| Compound | Symmetry | Theory | Unit cell volume [Å³] | Number of formula units Z | Volume per atom [Å³] |
|---|---|---|---|---|---|
| cubic GeSe | - | PET-OMAD-S (machine-learned potential) | 171.9 | 4 | 21.49 |
| Al<sub>2</sub>MgGeN<sub>4</sub> | I-42m | DFT (PBEsol) | 177.4 | 2 | 11.09 |